Simulation summary

Compound	Space group	Case	Method	Remark	Result
SbAsO₄	#11	excess electron self-trapped as a small polaron	r2SCAN+rVV10	-	level position below the CBM 3.29 eV; lattice distortion energy 2.11 eV
InB7P6As2	P3m1	-	GFN1-xTB (tight binding)	-	mean density of states in a window of roughly ±0.4 eV centred on E_F 0.118 states/eV per atom
Zn4(P2S6)3	C2/m	(001) surface, ending in 3 S over 2 S, from the bulk band edges	r2SCAN+rVV10	-	surface ionization potential (IP) 6.3 eV
LuFe₄B	#191	-	r²SCAN	-	V_zz(B) -0.72 ×10²¹ V/m²; EFG asymmetry parameter η at the B site 0.00; B quadrupolar coupling constant C_Q (absolute value) 0.711 MHz; max. NQR freq. (B) 0.356 MHz
LaCuSb₂	#129	-	r2SCAN+rVV10	-	single-axis rms displacement u_rms (La, 0 K) 0.036 Å; single-axis rms displacement u_rms (Cu, 0 K) 0.054 Å; single-axis rms displacement u_rms (Sb, 0 K) 0.039 Å
BaCu₂SnTe₄	#23	-	HSE	-	calculated E_gap 0.5 eV
Nb2MoO8	Cmm2	-	GW (G0W0@PBEsol)	-	calculated E_gap 2.7 eV
KSiH₃	#11	-	PET-OMAD-S (machine-learned potential)	-	min. optical phonon freq. at Γ (imag. as negative) 69.28 cm-1
TlIrTe2	P-3m1	on the lattice of KIrTe2	HISS	-	calculated E_gap 0.0 eV
ZrSnTe₄	#156	-	HSE06+D3(BJ)	-	min. optical phonon freq. at Γ (imag. as negative) 24.91 cm-1
TiMo₂Ge₆	#21	-	r²SCAN	-	bulk elastic modulus 158 GPa
Sr₂MgPd₃Ge₄	#115	-	r²SCAN	-	worst-axis resistivity scaling figure of merit ρ_0 × λ 26.1 ×10⁻¹⁶ Ω m²
SrMg₁₁Au	#12	-	r²SCAN	-	ε′(633 nm) -21; Im(ε) at 633 nm 16
C4H7I2NTe2	Cc	-	r²SCAN	-	E_f -0.1 eV per atom
La2Ge3N4	P-421m	-	r²SCAN	-	E_f -0.8 eV per atom
Cu2HgSnS4	I-42m	holes	r2SCAN+SOC	The undoped crystal's own electrons and holes change the coefficient by 10 μV/K or more up to 10¹⁹ per cm³ at 300 K, up to 10²⁰ at 600 K and up to 10²⁰ at 900 K, and the second set's often at heavier doping and lower temperature too. Those values, of which some even have their sign reversed, hang on the gap, and on giving electrons and holes the same relaxation time. r2SCAN usually makes a gap too narrow. HSE06 gives these bands a gap of 0.70 eV	Seebeck coefficient α for a doping density of 1e+18/cm³ at 900 K -43 μV/K; Seebeck coefficient α for a doping density of 1e+19/cm³ at 900 K -19 μV/K; Seebeck coefficient α for a doping density of 1e+20/cm³ at 900 K 180 μV/K; Seebeck coefficient α for a doping density of 1e+21/cm³ at 900 K 165 μV/K
Ta2Sb2S7	Imm2	Br on S's site, site 4d at 0 0.39 0.58	r2SCAN+rVV10 with HSE06 band edges	further charges may be stable	(+/0) level relative to the valence band maximum 0.64 eV; (+/0) level's depth below the conduction band minimum 0.01 eV
Mg₂Ni(SeO₃)₂Cl₂	#12	-	r2SCAN+U	-	3d-projected electron count per Ni site in the occupied bands 8.2; occupied Ni 3d band center relative to the valence band maximum -2.83 eV; 4p-projected electron count per Se site in the occupied bands 2.1; occupied Se 4p band center relative to the valence band maximum -5.02 eV; 3p-projected electron count per Cl site in the occupied bands 5.7; occupied Cl 3p band center relative to the valence band maximum -1.50 eV
AsSeI	P21/m	-	MACE-MPA-0+D3(BJ) (machine-learned potential)	-	bulk elastic modulus 27 GPa
GeSe₂	#122	+3% biaxial strain parallel to (110)	r²SCAN	-	low-frequency dielectric constant 9
C14H14CuIN2O2	Pc	-	r2SCAN+SOC	-	spin-orbit-induced spin splitting in the valence band 0.00 meV; valence-band spin-splitting coefficient α 0.12 eV Å; SOC-induced conduction-band spin splitting 0.00 meV
SrMnNiGe₂	#5	-	GGA-PBEsol	-	V/N 18 Å3/atom
Nb₁₂MoO₃₃	#1	-	r²SCAN	-	electronic contribution to the dielectric constant 5.12; ε_ionic 40.1; index of refraction (n) 2.26; birefringence 0.033; reflectivity below the band gap 0.150; electronic polarisability 88.1 Å³ per formula unit
Ca₃Ga₂O₆	#139	-	r²SCAN	-	min. optical phonon freq. at Γ (imag. as negative) 90.16 cm-1; relative permittivity ε_r (electronic contribution, averaged over directions) 3.718; n_avg (long-wavelength limit, mean over directions) 1.928; signed birefringence (n_ε − n_ω) -0.046
tetragonal trinickel phosphide (100)/cubic SnF₃(100) interface	-	-	r2SCAN+rVV10	this method failed a lab check: work of separation	work of separation 0.61 J/m^2
Zn₂CoWO₆	#146	temp. 300 K	r2SCAN+U	-	lattice thermal conductivity along the a axis 2.3 W/mK; κ_lat (b axis) 2.3 W/mK; κ_L,c 2.2 W/mK
Y3N	P-3m1	-	r²SCAN	the magnetic order is undecided	maximum on-site magnetic moment 0.42 Bohr magnetons; μ_0M_s 0.00 T; abs(P(E_F)) 0.00 %; energy of the lowest non-ferromagnetic order relative to the ferromagnetic state -2 meV per magnetic atom
Sc₂BiGaO	#123	-	DFT-LDA	-	mean density of states in a window of roughly ±0.4 eV centred on E_F 0.678 states/eV per atom; highest Gamma-point phonon wavenumber of the calculated cell 491.7 cm-1
α-RuP₄	#14	-	r²SCAN	-	bulk elastic modulus 157 GPa
Zr₂TiZnN	#123	-	r²SCAN	-	worst-axis resistivity scaling figure of merit ρ_0 × λ 22.3 ×10⁻¹⁶ Ω m²; spin polarization P of the electric current -60 %
Y₆GaSe₃S₂	#12	-	r²SCAN	-	C11 143 GPa; C12 40.1 GPa; C13 55.8 GPa; C22 142 GPa; C23 55.9 GPa; C33 127 GPa
Na₂HfSi₂O₇	#2	Hf_Na center, 2i site, fractional coordinates 0.26, 0.15, 0.51, growth regime where this defect forms most readily	r2SCAN with HSE06 band edges	further charges may be stable	defect formation energy of the -3 charge state for E_F at the valence band edge 24.28 eV